{"compound": "orthorhombic Ge₃Te₄", "space_group": "Pna2₁, No. 33", "method": "HSEsol", "net spin moment [μB per atom]": 0.00}